{"compound": "monoclinic Ga2SeSTe", "space_group": "Cc, #9", "method": "LAK", "volume of the conventional unit cell [Å³]": 575.8, "number of formula units Z": 4}
{"compound": "In4GaN5", "space_group": "R-3m", "method": "GGA-PBEsol", "volume of the conventional unit cell (hexagonal axes) [Å³]": 358.2, "number of formula units Z": 3}
{"compound": "orthorhombic Mg4HgSeTe4", "space_group": "Imm2, #44", "method": "MACE-MPA-0+D3(BJ) (machine-learned potential)", "volume of the conventional unit cell [Å³]": 644.3, "number of atoms in the cell": 20}
{"compound": "MoSi2", "space_group": "Cmcm", "method": "vdW-DF2", "volume of the unit cell (Z = 4) [Å³]": 178.2}
{"compound": "cubic double perovskite Ba2ScTaO6", "method": "LDA", "unit cell volume (40 atoms) [Å³]": 536.7}
{"compound": "tetragonal GaAlSb2", "space_group": "I-42d, #122", "method": "r²SCAN", "volume of the unit cell [Å³]": 466.4, "number of atoms in the cell": 16}
{"compound": "monoclinic sodium zinc orthosilicate", "space_group": "Pc, #7", "method": "r²SCAN", "volume of the conventional unit cell [Å³]": 199.5, "number of formula units Z": 2, "volume per atom [Å³]": 12.47}
{"compound": "tetragonal VGaFe2", "space_group": "P4/mmm, #123", "method": "GGA-PBEsol", "volume of the unit cell (4 atoms) [Å³]": 45.14, "volume per atom [Å³]": 11.29}
{"compound": "hexagonal ErHf", "space_group": "P-6m2, #187", "method": "PET-OMat-S (machine-learned potential)", "cell volume (Z = 1) [Å³]": 51.57}
{"compound": "Sn2(SO4)3", "space_group": "R-3", "method": "r²SCAN+rVV10", "unit-cell volume (hexagonal axes) [Å³]": 1367, "number of atoms in the cell": 102, "volume per atom [Å³]": 13.40}
{"compound": "Cr2MoCN2", "space_group": "P63mc", "method": "r²SCAN", "unit cell volume [Å³]": 112.4, "number of atoms in the cell": 12}
{"compound": "C34H24S2", "space_group": "C2/c", "method": "r²SCAN+D3(BJ)", "cell volume V (Z = 4) [Å³]": 2333}
{"compound": "monoclinic Ca4NiPt3Ga2", "space_group": "Cm, #8", "method": "GGA-PBEsol", "unit cell volume [Å³]": 404.2, "number of formula units Z": 2, "volume per atom [Å³]": 20.21}
{"compound": "monoclinic lanthanum aluminum oxide", "space_group": "C2/m, #12", "method": "r²SCAN", "unit cell volume [Å³]": 375.4, "number of atoms in the cell": 20, "volume per atom [Å³]": 18.77}
{"compound": "Li2SnN2", "space_group": "P-3m1", "method": "r²SCAN", "unit-cell volume [Å³]": 49.95, "number of atoms in the cell": 5}
{"compound": "tetragonal Cs3AgBr2", "space_group": "I4/mmm, #139", "method": "MACE-MPA-0 (machine-learned potential)", "unit cell volume (Z = 2) [Å³]": 633.2, "volume per atom [Å³]": 52.76}
{"compound": "hexagonal BaCaAl", "space_group": "P6_3/mmc, #194", "method": "r²SCAN", "unit-cell volume (Z = 2) [Å³]": 214.4, "volume per atom [Å³]": 35.73}
{"compound": "triclinic potassium pentavanadate", "space_group": "P-1, #2", "method": "r²SCAN+rVV10", "unit cell volume (44 atoms) [Å³]": 682.9}
{"compound": "orthorhombic Co2Ni3Al4", "space_group": "Pmmm, #47", "method": "GGA-PBEsol", "volume of the conventional unit cell (9 atoms) [Å³]": 126.2}
{"compound": "tetragonal Hf2Al", "space_group": "I4/mcm, #140", "method": "r²SCAN", "volume of the unit cell (12 atoms) [Å³]": 242.8}
{"compound": "monoclinic C2H9N11O8", "space_group": "C2/c, #15", "method": "vdW-DF3-opt2", "unit cell volume [Å³]": 1083, "number of formula units Z": 4}
{"compound": "orthorhombic CsKPO3F", "space_group": "Pnma, #62", "method": "GGA-PBEsol", "unit-cell volume [Å³]": 506.1, "number of formula units Z": 4}
{"compound": "marcasite-type ruthenium diarsenide", "space_group": "Pnnm, #58", "method": "SevenNet-l3i5 (machine-learned potential)", "conventional cell volume [Å³]": 103.5, "number of atoms in the cell": 6}
{"compound": "hexagonal Li2Pt", "space_group": "P6/mmm, #191", "method": "GGA-PBEsol", "unit cell volume (Z = 1) [Å³]": 39.24}